Formula, Symmetry, System, Functional, Remark, Result
CdSiAsP, I2₁2₁2₁, Nb substituting for Si, r²SCAN with HSE06 band edges, -, unpaired electrons (charge +1) 0.00; unpaired electrons (charge 0) 1; unpaired electrons (charge -1) 2
pectolite (NaCa₂Si₃O₈(OH)), -, Na monovacancy, r²SCAN with HSE06 band edges, further charges may be stable, unpaired electrons (charge 0) 1; unpaired electrons (charge -1) 0.00
alpha-aluminum(III) oxide, -, Mo at an interstitial site, r²SCAN with HSE06 band edges, -, unpaired electrons (charge +5) 1; unpaired electrons (charge +4) 2; unpaired electrons (charge +3) 3; unpaired electrons (charge +2) 2; unpaired electrons (charge +1) 1; unpaired electrons (charge 0) 0.00
MgInAlTe4, I-4, Mg vacancy, r²SCAN+rVV10 with HSE06 band edges, further charges may be stable, unpaired electrons (charge +1) 1; unpaired electrons (charge 0) 0.00; unpaired electrons (charge -1) 1; unpaired electrons (charge -2) 0.00
In2Ti2O7, C2/m, Ti vacancy, r²SCAN with HSE06 band edges, further charges may be stable, unpaired electrons (charge -4) 0.00
CaF2, Fm-3m, Cl on F's site, r²SCAN with HSE06 band edges, -, unpaired electrons (charge +2) 0.00; unpaired electrons (charge +1) 1; unpaired electrons (charge 0) 0.00
orthorhombic perovskite scandium orthoaluminate, -, Al self-interstitial, r²SCAN with HSE06 band edges, further charges may be stable, unpaired electrons (charge +3) 0.00; unpaired electrons (charge +2) 1
Na₂HgO₂, I4/mmm, C substituting for O, r²SCAN with HSE06 band edges, -, unpaired electrons (charge +2) 0.00; unpaired electrons (charge +1) 1; unpaired electrons (charge 0) 0.00